DFT results

Zr4In (Imma) by r²SCAN -> real dielectric function ε_1(633 nm) -1.6, ε″(633 nm) 24
AcCsF4 (P4/mmm), +3% uniaxial strain along [001], other dimensions held by r²SCAN -> lowest zone-center optical phonon frequency (negative if imaginary) 56.74 cm⁻¹, average ε_∞ 2.236, n_avg (long-wavelength limit, mean over directions) 1.495, extraordinary minus ordinary refractive index -0.008